Compound; Space group; Functional; Result
Pb₂HfZrF₁₂; No. 21; PET-MAD-S 1.6 (machine-learned potential); "unit-cell volume 449.7 Å³; number of formula units Z 2; volume per atom 14.05 Å³"
SnSiO₄; No. 65; rVV10; "cell volume V 123.6 Å³; number of formula units Z 2"